a learned potential, harmonic, on a structure that the potential relaxed and DFT didn't gives YCdGa3 (space group I-4m2) (element: Y) a lowest Γ-point optical phonon frequency from a machine-learned potential (negative if imaginary) of 43 cm^-1, a ML-potential frequency of the top Gamma-point phonon excluding the LO shift of 263 cm^-1, a lowest vibrational wavenumber among modes that double the unit cell (machine-learned force field, negative when imaginary) of 29 cm^-1, a largest imaginary phonon frequency from a machine-learning potential (given as negative, 0 if none) of 0 cm^-1, a highest phonon wavenumber calculated with a machine-learning force field of 265 cm^-1 and a mean phonon frequency ⟨ω⟩ (MLIP) of 125 cm^-1.
a learned potential, harmonic, on a structure that the potential relaxed and DFT didn't gives CsAuGe2Cl6 (space group Pa-3) a lowest Γ-point optical phonon frequency from a machine-learned potential (negative if imaginary) of 24 cm^-1, a ML-potential frequency of the top Gamma-point phonon excluding the LO shift of 405 cm^-1, a lowest vibrational wavenumber among modes that double the unit cell (machine-learned force field, negative when imaginary) of 18 cm^-1, a largest imaginary phonon frequency from a machine-learning potential (given as negative, 0 if none) of 0 cm^-1, a highest phonon wavenumber calculated with a machine-learning force field of 405 cm^-1 and a mean phonon frequency ⟨ω⟩ (MLIP) of 154 cm^-1.
a learned potential, harmonic, on a structure that the potential relaxed and DFT didn't gives Ca48SnGe7O64 (space group Fm-3m) a lowest Γ-point optical phonon frequency from a machine-learned potential (negative if imaginary) of 108 cm^-1, a ML-potential frequency of the top Gamma-point phonon excluding the LO shift of 594 cm^-1, a lowest vibrational wavenumber among modes that double the unit cell (machine-learned force field, negative when imaginary) of 77 cm^-1, a largest imaginary phonon frequency from a machine-learning potential (given as negative, 0 if none) of 0 cm^-1, a highest phonon wavenumber calculated with a machine-learning force field of 632 cm^-1 and a mean phonon frequency ⟨ω⟩ (MLIP) of 331 cm^-1.